Crystal & Space group & Theory & Result \\
\hline
ordered Ba0.5Sr0.5Au & Amm2, no. 38 & r²SCAN & per-atom electron population of the occupied Ba(5p) states 6.0; centroid of the occupied Ba 5p PDOS (E_F = 0) -14.18 eV; per-atom electron population of the occupied Au(5d) states 9.8; centroid of the occupied Au 5d PDOS (E_F = 0) -4.66 eV \\
In3 Sc5 Sr1 & P63/mcm, no. 193 & r²SCAN & per-atom electron population of the occupied Sc(3d) states 1.8; centroid of the occupied Sc 3d PDOS (E_F = 0) -1.15 eV; per-atom electron population of the occupied In(5s) states 1.3; centroid of the occupied In 5s PDOS (E_F = 0) -5.71 eV; per-atom electron population of the occupied In(5p) states 3.0; centroid of the occupied In 5p PDOS (E_F = 0) -1.69 eV \\
Ba3 Ga1 In1 Si2 & Imm2, no. 44 & r²SCAN & per-atom electron population of the occupied Ba(5p) states 6.0; centroid of the occupied Ba 5p PDOS (E_F = 0) -13.94 eV; per-atom electron population of the occupied In(5s) states 1.2; centroid of the occupied In 5s PDOS (E_F = 0) -5.89 eV; per-atom electron population of the occupied In(5p) states 2.5; centroid of the occupied In 5p PDOS (E_F = 0) -2.57 eV \\
C26H20N2O4S4 & P-1, no. 2 & r2SCAN+rVV10 & per-atom electron population of the occupied N(2p) states 3.0; centroid of the occupied N 2p PDOS (E_VBM = 0) -5.32 eV; per-atom electron population of the occupied S(3p) states 3.7; centroid of the occupied S 3p PDOS (E_VBM = 0) -4.39 eV \\